YTaO6Te in P21, No. 4; DFT-PBE; cell volume (18 atoms): 244.6 Å³; volume per atom: 13.59 Å³
MnCo3Si6 in Immm; DFT-r2SCAN; cell volume (20 atoms): 232.2 Å³
AlAgMg in Amm2, No. 38; DFT-r2SCAN; cell volume: 436.3 Å³; number of atoms in the cell: 24; volume per atom: 18.18 Å³
BAl3PSb3 in R3m, No. 160; DFT-PBEsol; cell volume (hexagonal axes, 24 atoms): 591.8 Å³; volume per atom: 24.66 Å³
Ag2GaS3 in Cc; DFT-r2SCAN; cell volume: 526.8 Å³; number of atoms in the cell: 24
HfAg in Pmma; DFT-HSE06; cell volume (4 atoms): 78.38 Å³
NbSe in P-6m2; DFT-PBEsol; cell volume: 34.64 Å³; number of formula units Z: 1
BiRhI6 in C2; PET-MAD-S 1.6+D3(BJ) (machine-learned potential); cell volume (Z = 2): 602.5 Å³